Calculated properties

compound & space group & theory & result \\
\hline
cubic HfZrFeRu & No. 216 & r2SCAN meta-GGA & Hf 5d PDOS at E$_{F}$ (states/eV/Hf atom) 0.26; Zr 4d PDOS at E$_{F}$ (states/eV/Zr atom) 0.30; Fe 3d PDOS at E$_{F}$ (states/eV/Fe atom) 0.38; Ru 4d PDOS at E$_{F}$ (states/eV/Ru atom) 0.22 \\
monoclinic Ba$_{2}$Pd$_{6}$PtGe & No. 12 & r2SCAN meta-GGA & Ba 5d PDOS at E$_{F}$ (states/eV/Ba atom) 0.14; Pd 4d PDOS at E$_{F}$ (states/eV/Pd atom) 0.20; Pt 5d PDOS at E$_{F}$ (states/eV/Pt atom) 0.35; Ge 4s PDOS at E$_{F}$ (states/eV/Ge atom) 0.036; Ge 4p PDOS at E$_{F}$ (states/eV/Ge atom) 0.32 \\
cubic Fe$_{3}$Sn$_{7}$ & No. 229 & r2SCAN meta-GGA & Fe 3d PDOS at E$_{F}$ (states/eV/Fe atom) 0.88; Sn 5s PDOS at E$_{F}$ (states/eV/Sn atom) 0.071; Sn 5p PDOS at E$_{F}$ (states/eV/Sn atom) 0.40 \\
tetragonal HfPd$_{9}$Ga$_{2}$ & No. 123 & r2SCAN meta-GGA & Hf 5d PDOS at E$_{F}$ (states/eV/Hf atom) 0.30; Pd 4d PDOS at E$_{F}$ (states/eV/Pd atom) 0.58; Ga 4s PDOS at E$_{F}$ (states/eV/Ga atom) 0.14; Ga 4p PDOS at E$_{F}$ (states/eV/Ga atom) 0.14 \\
orthorhombic La$_{2}$Pd$_{4}$Ga$_{3}$ & No. 64 & r2SCAN meta-GGA & La 5d PDOS at E$_{F}$ (states/eV/La atom) 0.87; La 4f PDOS at E$_{F}$ (states/eV/La atom) 0.099; Pd 4d PDOS at E$_{F}$ (states/eV/Pd atom) 0.32; Ga 4s PDOS at E$_{F}$ (states/eV/Ga atom) 0.076; Ga 4p PDOS at E$_{F}$ (states/eV/Ga atom) 0.61 \\
orthorhombic Y$_{2}$NiAu & No. 38 & r2SCAN meta-GGA & Y 4d PDOS at E$_{F}$ (states/eV/Y atom) 0.74; Ni 3d PDOS at E$_{F}$ (states/eV/Ni atom) 0.26; Au 5d PDOS at E$_{F}$ (states/eV/Au atom) 0.047 \\
monoclinic Sr$_{3}$Pd$_{4}$Si$_{2}$ & No. 12 & r2SCAN meta-GGA & Sr 4d PDOS at E$_{F}$ (states/eV/Sr atom) 0.40; Pd 4d PDOS at E$_{F}$ (states/eV/Pd atom) 0.25; Si 3p PDOS at E$_{F}$ (states/eV/Si atom) 0.67 \\
monoclinic Ag$_{2}$HgSnTeSe$_{3}$ & No. 8 & r2SCAN+rVV10 & Ag 4d PDOS at E$_{F}$ (states/eV/Ag atom) 0.004; Hg 5d PDOS at E$_{F}$ (states/eV/Hg atom) 0.001; Sn 5s PDOS at E$_{F}$ (states/eV/Sn atom) 0.00; Sn 5p PDOS at E$_{F}$ (states/eV/Sn atom) 0.00; Te 5s PDOS at E$_{F}$ (states/eV/Te atom) 0.00; Te 5p PDOS at E$_{F}$ (states/eV/Te atom) 0.014 \\
rhombohedral RbGa$_{7}$ & No. 166 & r2SCAN meta-GGA & Ga 4s PDOS at E$_{F}$ (states/eV/Ga atom) 0.092; Ga 4p PDOS at E$_{F}$ (states/eV/Ga atom) 0.12 \\
tetragonal La$_{2}$Ir$_{3}$PdSb$_{4}$ & No. 115 & r2SCAN meta-GGA & La 5d PDOS at E$_{F}$ (states/eV/La atom) 0.70; La 4f PDOS at E$_{F}$ (states/eV/La atom) 0.13; Ir 5d PDOS at E$_{F}$ (states/eV/Ir atom) 0.66; Pd 4d PDOS at E$_{F}$ (states/eV/Pd atom) 0.36; Sb 5s PDOS at E$_{F}$ (states/eV/Sb atom) 0.052; Sb 5p PDOS at E$_{F}$ (states/eV/Sb atom) 0.34 \\
tetragonal LaMnCoGe$_{2}$ & No. 119 & r2SCAN meta-GGA & La 5d PDOS at E$_{F}$ (states/eV/La atom) 0.31; La 4f PDOS at E$_{F}$ (states/eV/La atom) 0.021; Mn 3d PDOS at E$_{F}$ (states/eV/Mn atom) 0.14; Co 3d PDOS at E$_{F}$ (states/eV/Co atom) 0.18; Ge 4s PDOS at E$_{F}$ (states/eV/Ge atom) 0.003; Ge 4p PDOS at E$_{F}$ (states/eV/Ge atom) 0.061 \\
orthorhombic Lu$_{5}$Au$_{2}$Te$_{2}$ & No. 64 & r2SCAN+rVV10 & Lu 5d PDOS at E$_{F}$ (states/eV/Lu atom) 1.02; Lu 4f PDOS at E$_{F}$ (states/eV/Lu atom) 0.002; Au 5d PDOS at E$_{F}$ (states/eV/Au atom) 0.060; Te 5s PDOS at E$_{F}$ (states/eV/Te atom) 0.015; Te 5p PDOS at E$_{F}$ (states/eV/Te atom) 0.086 \\
Pd13S2 & P-1 & r2SCAN meta-GGA & Pd 4d PDOS at E$_{F}$ (states/eV/Pd atom) 0.48; S 3p PDOS at E$_{F}$ (states/eV/S atom) 0.49 \\
orthorhombic Ca$_{3}$Mg$_{2}$Al & No. 65 & r2SCAN meta-GGA & Ca 3d PDOS at E$_{F}$ (states/eV/Ca atom) 0.61; Al 3p PDOS at E$_{F}$ (states/eV/Al atom) 0.78 \\
tetragonal ZrPtIn$_{5}$ & No. 123 & r2SCAN meta-GGA & Zr 4d PDOS at E$_{F}$ (states/eV/Zr atom) 0.91; Pt 5d PDOS at E$_{F}$ (states/eV/Pt atom) 0.17; In 5s PDOS at E$_{F}$ (states/eV/In atom) 0.094; In 5p PDOS at E$_{F}$ (states/eV/In atom) 0.21 \\
tetragonal Sr$_{2}$RhO$_{4}$ (distrontium rhodate) & No. 139 & r2SCAN meta-GGA & Sr 4d PDOS at E$_{F}$ (states/eV/Sr atom) 0.037; Rh 4d PDOS at E$_{F}$ (states/eV/Rh atom) 1.16; O 2p PDOS at E$_{F}$ (states/eV/O atom) 0.20 \\